* FeCo3Ni3 [I4mm]: EAM (force field) volume 11.1 Å^3/atom